First-principles data

Q: What does r²SCAN give for Pt2NiIn (I4/mmm)?
A: The partial DOS of Pt 5d states at EF per eV and Pt atom is 0.34, the partial DOS of Ni 3d states at EF per eV and Ni atom is 1.02, the partial DOS of In 5s states at EF per eV and In atom is 0.052 and the partial DOS of In 5p states at EF per eV and In atom is 0.21.

Q: What does r²SCAN give for K3Cu(CN)4 (R3c)?
A: The largest phonon frequency in the Brillouin zone is 2145 cm⁻¹, the centroid of the phonon DOS is 415 cm⁻¹, the Debye temp. (from avg. phonon frequency) is 796 K, the largest phonon DOS gap is 1698 cm⁻¹, the ZPVE is 77.2 meV atom⁻¹ and the specific heat at constant volume at 298 K is 0.845 J/g·K.

Task: estimate the HSE result for Mg2Zn3SSe4 (R3m) (-3% (10-10) biaxial strain).
Answer: calculated smallest valence-to-conduction band gap at the same k-point 2.692 eV

Q: What does HSE give for Fr2CoSiO4 (Cmc21)?
A: The max abs(m) in Co atomic spheres is 2.49 μB.

Q: What does r²SCAN give for NaRu(CO3)2 (R-3)?
A: The electron effective mass for density of states calculations is 13 m_e, the effective density of states for electrons at T = 300 K is 1.2e+21 cm⁻³, the E(next same-spin CB) − E(lowest CB) is 1.53 eV, the hole effective mass mh* is 25 m_e, the hole DOS effective mass is 22 m_e and the effective density of states at the valence band edge at 300 K is 2.6e+21 cm⁻³.

Q: What does GGA-PBEsol give for Cd5SSe2Te2 (R3m)?
A: The lowest zone-center optical phonon frequency (negative if imaginary) is 20.69 cm⁻¹, the Tr(κL)/3 at 300 K is 3.734 W/m·K, the lattice thermal conductivity perpendicular to the c axis at 300 K is 4.060 W/m·K and the orientation-averaged phonon thermal conductivity at 300 K for isotopically pure material is 3.776 W/m·K.

Q: What does r2SCAN+rVV10 give for La3Se5 (P63/mcm)?
A: The reflectance (λ = 450 nm) is 32 %, the reflectance (λ = 550 nm) is 26 %, the reflectance (λ = 633 nm) is 23 % and the reflectance (λ = 650 nm) is 22 %.

Q: What does r2SCAN shifted to the HSE06 gap give for Zn2SiO4-IV?
A: The static index of refraction (electronic only) is 1.73, the ε∞ is 2.99, the index of refraction at 589 nm is 1.75, the Δn(λ → ∞) is 0.016, the optical anisotropy Δn (589 nm) is 0.017 and the Abbe coefficient is 51.
Experimentally, Zn2SiO4 (willemite, R-3) has a refractive index of 1.691 (at 589 nm) and a size of the birefringence of 0.03 (at 589 nm).

Task: estimate the r²SCAN result for Nb3B2 (P4/mbm).
Answer: V/N 12.7 A^3/atom

Task: estimate the HSE result for cubic antiperovskite Sr3SnO (ε_[001] = -1.6%, uniaxial).
Answer: strain energy Es 2.788 meV atom⁻¹ and applied uniaxial stress (σ > 0 for tension) -2.139 GPa

Q: What does r²SCAN give for YScO3 (Ibca)?
A: The square root of the per-axis mean-square displacement (MSD) of Y at 0 K is 0.034 Å, the square root of the per-axis mean-square displacement (MSD) of Sc at 0 K is 0.041 Å and the square root of the per-axis mean-square displacement (MSD) of O at 0 K is 0.054 Å.

Task: estimate the GGA-PBEsol result for NbNiSn (F-43m) (P = 4.5 GPa) (remark: without LO-TO splitting).
Answer: highest Γ-point phonon frequency 236 cm⁻¹

Task: estimate the r²SCAN result for BeCdGe2As4 (I-4).
Answer: static εr 14.7

Task: estimate the r²SCAN result for LuCuSn (P63/mmc).
Answer: real part of the dielectric function at 633 nm -5.8 and imaginary permittivity ε″ at 633 nm 19

Q: What does r²SCAN give for BaSbAsO6 (P312)?
A: The V/N is 14.7 A^3/atom.

Q: What does r²SCAN give for Cu2GeO3 (Imm2)?
A: The formation energy is -0.97 eV per atom.